| Compound | Symmetry | System | Theory | Remark | Result |
|---|---|---|---|---|---|
| SrCuGa4 | Cmcm | - | DFT (r2SCAN) | - | mean Bader basin volume V_Bader of Sr 17.8 Å3; mean Bader basin volume V_Bader of Cu 15.8 Å3; mean Bader basin volume V_Bader of Ga 20.2 Å3 |
| InKI3 | R-3 | - | N12 | - | computed direct gap Eg,dir 1.117 eV |
| double perovskite strontium aluminum niobate | - | H_i | r2SCAN with HSE06 band edges | - | 0–0 transition energy for hole capture starting from charge state 0 3.71 eV; reorganization energy for hole capture by the q = 0 defect 0.91 eV; average phonon energy for hole capture in charge state 0 84 meV; lower-bound Huang-Rhys factor for capture of a hole by the defect with charge 0 10.8; classical activation energy for non-radiative capture of a hole by the defect with charge 0 2.13 eV; free-to-bound emission peak (radiative hole capture, initial q = 0) 2.79 eV |
| CrSc3O6 | R-3 | - | r2SCAN+U | - | TCW 0.052 K |
| CsK3Al4O8 | Pca21 | temperature: 300 | Boltzmann equation in PET-MAD, on a structure that the potential relaxed and DFT didn't | - | fractional contribution of the wave-like channel to κph at T = 300 K from the BTE using a machine-learning potential (MLP) 51.51 %; Γ_4ph/Γ_total of heat-carrying modes (300 K, BTE, ML potential) 8.7 %; Λ50 at 300 K (phonon BTE, MLIP) 2.0 nm; κph(300 K) along a from Boltzmann transport with a machine-learned force field 2.03 W/m·K; lattice thermal conductivity κb at 300 K from BTE calculations with an ML potential 1.77 W/m·K; lattice thermal conductivity along the c axis at 300 K (BTE, MLIP) 1.98 W/m·K |
| Hf6InN4(01-15) slab | R-3m | - | DFT-PBEsol | - | workfunction 3.51 eV |
| RuTa3Hf2 | P63/mmc | - | DFT (r2SCAN) | - | reflectivity for light of wavelength 450 nm 52 %; reflectivity for light of wavelength 550 nm 62 %; reflectivity for light of wavelength 633 nm 64 %; reflectivity for light of wavelength 650 nm 64 % |
| La2SnO5 | Pbam | electrons | r2SCAN + spin-orbit coupling | - | thermoelectric power at 900 K and a carrier density of 1e+18 cm⁻³ -547 μV K⁻¹; thermoelectric power at 900 K and a carrier density of 1e+19 cm⁻³ -351 μV K⁻¹; thermoelectric power at 900 K and a carrier density of 1e+20 cm⁻³ -177 μV K⁻¹; thermoelectric power at 900 K and a carrier density of 1e+21 cm⁻³ -72 μV K⁻¹ |
| TlScF6 | R-3 | at 10 GPa | HISS | - | computed VBM–CBM gap 7.38 eV |
| PtY2S(010) slab | Cmcm | outermost layer S, subsurface Y | DFT (r2SCAN) | - | tensile surface stress τ averaged over in-plane directions 0.9 N/m |
| BaMgAg2P2O8 | P-3 | - | DFT (LDA) | - | computed VBM–CBM gap 2.44 eV |
| Pnma LaYO3(001) on Im-3m Mo(110) | - | - | r2SCAN+rVV10 | this method missed its lab check | out-of-plane static dielectric constant of the film material (bulk value) 30.7; clamped-ion bulk permittivity of the film material in the film thickness direction 4.38 |
| Ta3Zr5 | P4/mmm | - | AM05 | - | DOS within ~0.2 eV of EF 1.654 states/eV per atom |
| Pd3Ti on amorphous Al2O3 | - | - | DFT (r2SCAN) | a learned potential made the glass; this method failed a lab check: effective work function on HfO₂ | Φm,eff 4.53 eV |
| NiRh5Pt6 | Immm | - | DFT (r2SCAN) | - | maximum ρλ over the transport axes 7.54 ×10⁻¹⁶ Ω m²; spin polarization of the current -26 % |
| GdBaCl5 | C2/c | T/K = 300 | r2SCAN+rVV10 | - | a-axis phonon thermal conductivity κph 0.99 W/m·K; b-axis lattice thermal conductivity 0.68 W/m·K; lattice thermal conductivity along the c axis 1.0 W/m·K |
| Cu2YbGe2 | I4/mmm | - | DFT (r2SCAN) | - | elastic tensor component C11 173 GPa; elastic tensor component C12 32.9 GPa; elastic tensor component C13 75.2 GPa; elastic tensor component C33 168 GPa; elastic tensor component C44 52.5 GPa; elastic tensor component C66 38.4 GPa |
| SnMn2S4 | Cmmm | - | DFT (r2SCAN) | - | specific heat capacity at constant volume cV (T = 298 K) 0.452 kJ/(kg K) |
| Ni7SbAs2 | I4/mmm | - | DFT (r2SCAN) | - | bare Drude plasma energy 4.31 eV; minimum unscreened ħω_p over polarizations 2.66 eV; lowest plasmon energy 20.11 eV; localized surface plasmon resonance quality factor −ε1/ε2 at 633 nm 0.31; solar-weighted absorptance of an optically thick sample 40 %; daylight transmittance of a 10 nm film 33 % |
| SnZrTe4 | P2/m | - | hybrid DFT (HSE06) | - | computed VBM–CBM gap 0.00 eV |
| Pd3RhB2 | C2/m | - | DFT (r2SCAN) | - | formation energy per atom -0.28 eV atom⁻¹ |
| Ta4Ra4O11(101) slab | P4/mmm | - | DFT (r2SCAN) | perhaps lowered by a distortion | surface energy σ 1.12 J/m² |
| W2Ca2SrBa3O12 | P1 | - | DFT (r2SCAN) | - | m*_DOS (electrons) 1.6 mₑ; electron effective density of states (Nc) at 300 K 5.1e+19 cm^-3; energy distance from the lowest conduction band to the next 0.42 eV; effective mass of a hole (m*h) 4.5 mₑ; m*_DOS,h 10 mₑ; hole effective density of states (Nv) at 300 K 8e+20 cm^-3 |
| TiAl2Sr3O9 | P-3m1 | - | DFT (r2SCAN) | - | Fermi-level DOS projected onto Sr 4d orbitals (per eV per Sr atom) 0.036; Fermi-level DOS projected onto Al 3p orbitals (per eV per Al atom) 0.008; Fermi-level DOS projected onto Ti 3d orbitals (per eV per Ti atom) 0.026; Fermi-level DOS projected onto O 2p orbitals (per eV per O atom) 0.60 |
| BaSr2Ca | Fm-3m | (100) surface, ending in half a plane of Sr over BaCa | DFT (r2SCAN) | - | outward relaxation of surface Sr atoms relative to the slab center -0.05 Å |
| monolayer HfS2 on Ir(100) | - | - | r2SCAN+rVV10 with HSE06 band edges | the sheet didn't stay whole; this method failed a lab check: a barrier's change between two contacts, against spectra | ΦBn 0.690 eV; ΦBp 1.36 eV |
| AlInB2P4 | Pmm2 | - | hybrid DFT (HSE06) | - | computed VBM–CBM gap 1.07 eV |
| InNiNd | P-62m | - | DFT (r2SCAN) | - | Fermi-level DOS projected onto Nd 5d orbitals (per eV per Nd atom) 1.06; Fermi-level DOS projected onto Ni 3d orbitals (per eV per Ni atom) 0.63; Fermi-level DOS projected onto In 5s orbitals (per eV per In atom) 0.043; Fermi-level DOS projected onto In 5p orbitals (per eV per In atom) 0.91 |
| Al2BaAs2 | P21/c | - | r2SCAN+rVV10 | - | mh* (11° from c*) 0.59 mₑ; m*h,b 0.71 mₑ; hole effective mass at 11 degrees from the crystallographic a direction 1.1 mₑ |
| SnHgAs2 | I-42d | - | G0W0@HSE06 with spin-orbit coupling | - | E_inv (G0W0, negative for inverted bands) -0.63 eV; class margin from G₀W₀ quasiparticle energies 0.10 eV; lasting inversion energy from one-shot GW -0.10 eV |
| Sn4GeS5 | I4 | - | DFT (r2SCAN) | has imaginary modes; without LO-TO splitting | highest optical phonon frequency at Γ 213 1/cm |
| Y3Ti4O12 | Pnma | - | r2SCAN+U | - | a-axis hole effective mass 29 mₑ; hole effective mass along [001] 38 mₑ |